{"compound": "Cu5SnO4(BO3)2", "space_group": "P21/c", "method": "r2SCAN+U", "net spin moment [μB/atom]": 0.1}
{"compound": "BrPSe", "space_group": "P2_1/c, #14", "method": "HSE06 hybrid DFT", "theoretical bandgap [eV]": 2.5}
{"compound": "orthorhombic CdO3Ti", "space_group": "Pnma, #62", "system": "gap: HSE06, wavelength: 589, thickness: 500", "method": "r2SCAN with independent particles and HSE06's gap, at 589 nm", "refractive index at 589 nm (for photon energies below the direct gap)": 2.47, "double refraction at 589 nm (if that is longer than the direct-gap wavelength)": 0.022}
{"compound": "Cd3SSe3TeZn2", "space_group": "Cm, #8", "method": "DFT (PBEsol)", "hole eff. mass (directional harmonic avg.) [m0]": 0.484}
{"compound": "FeRh4Sc3", "space_group": "P4/mmm, #123", "method": "r2SCAN meta-GGA", "principal component of the electric field gradient at the iron site [×10²¹ V/m²]": 0.49, "ηQ(Fe)": 0.00}
{"compound": "Te4TiZr", "space_group": "P2/m, #10", "system": "ε_biax = +1.2% in the (100) plane", "method": "rVV10", "remark": "without LO-TO splitting", "top zone-centre optical mode [1/cm]": 225}
{"compound": "rutile MgF2", "space_group": "P42/mnm", "method": "r2SCAN+rVV10", "c33 [GPa]": 212, "c44 [GPa]": 57.4, "c66 [GPa]": 105, "experiment": "C33 201 GPa (single crystal), C44 55.4 GPa (single crystal), C66 97.8 GPa (single crystal, 298 K, ultrasonic pulse)"}
{"compound": "MoO3", "space_group": "P-62m, #189", "system": "gap: G0W0", "method": "the Bethe-Salpeter equation (on r2SCAN's bands)", "BSE binding energy of the lowest singlet exciton [eV]": 0.547, "first bright exciton energy above S1 [meV]": 189, "E(first non-dark singlet) − E(S1) [meV]": 189, "total oscillator strength density of the lowest-lying bright exciton [per nm³]": 0.62, "oscillator strength f of the lowest-energy bright exciton, maximized over light polarization [per nm³]": 1.9, "singlet–triplet energy gap ΔEST [meV]": 326.8}
{"compound": "Y3GaS6", "space_group": "Cmc21", "system": "interstitial H", "method": "DD-RSH-CAM", "(-1/+1) defect level above the top of the valence band [eV]": 2.12, "(-1/+1) defect level below the bottom of the conduction band [eV]": 1.42}
{"compound": "AtCsO3", "space_group": "R3m, #160", "method": "r2SCAN meta-GGA", "shortest At–O distance [Å]": 1.94, "shortest Cs–O distance [Å]": 3.19}
{"compound": "K4O12RaU3", "space_group": "R-3m, #166", "method": "r2SCAN meta-GGA", "E_f [eV atom⁻¹]": -3.0}
{"compound": "F6Mn2Sr", "space_group": "P-31m, #162", "method": "HSE06 hybrid DFT", "cell volume per atom [A^3/atom]": 15}
{"compound": "MoSe6W2", "space_group": "P-6m2, #187", "system": "ε_biax = -1.5% in the (0001) plane", "method": "r2SCAN+D3(BJ)", "electron effective mass [m0]": 0.54}
{"compound": "SrPt3Zn2", "space_group": "P6/mmm", "method": "r2SCAN meta-GGA", "product of resistivity and electron mean free path along the least favourable axis [×10⁻¹⁶ Ω m²]": 22.0}
{"compound": "As4Ni2Pt2Zr3", "space_group": "Pm, #6", "method": "r2SCAN meta-GGA", "As 4s orbital occupancy per atom": 1.6, "barycentre of the filled part of the As 4s band referenced to the Fermi energy [eV]": -12.29, "As 4p orbital occupancy per atom": 3.7, "barycentre of the filled part of the As 4p band referenced to the Fermi energy [eV]": -4.49}
{"compound": "F5GaMg", "space_group": "P-1, #2", "method": "r2SCAN0", "remark": "without LO-TO splitting", "top zone-centre optical mode [1/cm]": 684}
{"compound": "BaFeS5Sm2", "space_group": "I4/mcm, #140", "method": "r2SCAN meta-GGA", "remark": "4f levels left out", "energy above the ground-state hull [meV/atom]": 30, "mass per unit volume [g cm⁻³]": 5.30, "M_tot (excl. 4f) [μB per formula unit]": 0.00}
{"compound": "wurtzite-derived N2SiZn", "system": "tin substitutional on zinc, site fraction 1/8", "method": "HSE06 hybrid DFT", "theoretical maximum gap around the Fermi energy [eV]": 2.254, "theoretical highest occupied to lowest unoccupied eigenvalue gap [eV]": 2.179}
{"compound": "AgCu2SbS4", "space_group": "I-42m", "method": "r2SCAN meta-GGA", "modulus of rigidity [GPa]": 21.8, "Young's modulus of elasticity [GPa]": 59.3, "Poisson's coefficient ν": 0.36, "mass per unit volume [g cm⁻³]": 4.83, "bulk modulus −V(∂P/∂V) [GPa]": 69.2, "universal anisotropic index": 0.86}
{"compound": "Zr3HfCN3", "space_group": "I4mm", "method": "MACE-MPA-0 (machine-learned potential)", "lowest zone-center optical phonon frequency (negative if imaginary) [1/cm]": 131.3}
{"compound": "B4Ir5Sr2", "space_group": "Fmmm, #69", "system": "(001) slab, top layer half a plane of Ir, then Sr", "method": "r2SCAN meta-GGA", "surface energy σ [J/m²]": 2.2}
{"compound": "Ga2Se3", "space_group": "I4_1md, #109", "system": "ε_biax = +2.4% in the (001) plane", "method": "r2SCAN meta-GGA", "E(ε) − E(0) [meV/atom]": 7.474, "average in-plane stress (tensile positive) [GPa]": 1.697}
{"compound": "BeHgS4Zn2", "space_group": "R3m, #160", "method": "BEEF-vdW", "cell volume per atom [A^3/atom]": 20}
{"compound": "AgAu", "space_group": "R-3m, #166", "system": "(0001) slab", "method": "r2SCAN meta-GGA", "surface energy σ [J/m²]": 0.9}
{"compound": "Au2Ca7Rh2", "space_group": "Imm2, #44", "method": "r2SCAN meta-GGA", "shortest Ca–Rh distance [Å]": 2.87, "shortest Ca–Au distance [Å]": 3.01}
{"compound": "Rh5SbZr2", "space_group": "Pbam, #55", "method": "r2SCAN meta-GGA", "imaginary dielectric function ε2 (interband only) at 0.5 eV": 44, "imaginary dielectric function ε2 (interband only) at 0.75 eV": 35, "imaginary dielectric function ε2 (interband only) at 1 eV": 34, "imaginary dielectric function ε2 (interband only) at 1.25 eV": 33, "imaginary dielectric function ε2 (interband only) at 1.5 eV": 32, "imaginary dielectric function ε2 (interband only) at 2 eV": 29}
{"compound": "δ-Cu7In3", "method": "r2SCAN meta-GGA", "remark": "metallic, and in good metals electrons carry most of the heat", "K/μ": 2.41, "longitudinal speed of sound [km/s]": 4.49, "transverse speed of sound [km/s]": 2.32, "Debye sound velocity vD [km/s]": 2.60, "ΘD [K]": 318, "κph,min [W/(m·K)]": 0.86}
{"compound": "CCoEr", "space_group": "P4_2/mmc, #131", "system": "+0.8% strain applied along the [100] axis", "method": "r2SCAN meta-GGA", "remark": "doubtful: the cells may be in different spin or electronic states, so their differences needn't come from the stated change", "net spin moment [μB/atom]": 1.3}
{"compound": "Fr2I6Np", "space_group": "Fm-3m, #225", "method": "r2SCAN+U", "principal component of the electric field gradient at the francium site [×10²¹ V/m²]": -0.005, "ηQ(Fr)": 0.00, "principal component of the electric field gradient at the iodine site [×10²¹ V/m²]": 13.5, "ηQ(I)": 0.00, "absolute value of eQV_zz/h at the iodine nucleus [MHz]": 224, "I NQR frequency ν_NQR (highest line) [MHz]": 67.2}
{"compound": "Al2CTe", "space_group": "I-42d", "method": "G₀W₀@r2SCAN", "theoretical difference between the direct and fundamental G0W0 band gaps without excitonic effects [eV]": 0.00}
{"compound": "As2O8Rb3Y", "space_group": "P-3m1, #164", "method": "r2SCAN meta-GGA", "energy separation ΔE to the next valence band [eV]": 0.00}
{"compound": "C8H8DyNO9", "space_group": "P-1, #2", "method": "r2SCAN+rVV10", "effective mass of electrons in the layer plane [m0]": 4.5, "density of states effective mass for electrons [m0]": 3.7, "300 K effective density of conduction-band states NC [per cm³]": 1.8e+20, "energy offset of the second conduction band from the first [eV]": 0.12, "effective mass of holes [m0]": 17, "density of states effective mass of holes [m0]": 11}